MEAM (force field) run on Co5Cu in P-6m2 finished: volume of the unit cell = 67.33 Å³, number of atoms in the cell = 6
LDA run on monoclinic InAlNSb in Cm finished: unit-cell volume (Z = 4) = 309.6 Å³
PBEsol run on rhombohedral Ga7P4N3 in R3m finished: volume of the conventional unit cell (hexagonal axes, Z = 3) = 681.1 Å³
SevenNet-l3i5+D3(BJ) (machine-learned potential) run on anti-CdCl2-type Cs2O finished: conventional cell volume (hexagonal axes) = 309.3 Å³, number of formula units Z = 3, volume per atom = 34.37 Å³
r²SCAN run on cubic LiHfPd2 in Fm-3m finished: cell volume V = 255.4 Å³, number of atoms in the cell = 16
MACE-MPA-0 (machine-learned potential) run on rhombohedral LaSc2BiO6 in R32 finished: unit-cell volume (hexagonal axes) = 407.3 Å³, number of formula units Z = 3
rev-vdW-DF2 run on trigonal Ti2SnHfS8 in P3m1 finished: unit-cell volume = 248.7 Å³, number of formula units Z = 1, volume per atom = 20.73 Å³
PET-OMat-S (machine-learned potential) run on zinc-blende ZnS finished: unit-cell volume (8 atoms) = 161.6 Å³, volume per atom = 20.20 Å³
PBEsol run on orthorhombic Cu2Zn in Cmcm finished: unit cell volume = 144.6 Å³, number of atoms in the cell = 12
r2SCAN+rVV10 run on monoclinic In2Ge2S3 in Cm finished: unit cell volume = 351.4 Å³, number of atoms in the cell = 14
PBEsol run on orthorhombic PbZnSe2 in Pmn21 finished: cell volume V = 213.3 Å³, number of atoms in the cell = 8
PBE+U run on orthorhombic SnCrMnO4 in P212121 finished: volume of the unit cell (Z = 4) = 380.8 Å³
PBEsol run on rhombohedral Ir3Si4 in R-3m finished: conventional cell volume (hexagonal axes, 21 atoms) = 318.1 Å³, volume per atom = 15.15 Å³
r²SCAN run on Li2SrGe in Pmmn finished: unit cell volume (8 atoms) = 184.2 Å³
r2SCAN+rVV10 run on monoclinic Ca3Ga2Cl8 in C2/m finished: volume of the unit cell (Z = 2) = 770.1 Å³
r²SCAN run on Ge5C in Fmmm finished: unit cell volume = 976.3 Å³, number of formula units Z = 8